According to r²SCAN+rVV10, a-SiMgOxNy (Si:Mg = 68:32, O:N = 52:48) (remark: a learned potential made the glass) has a density of 2.90 g cm⁻³.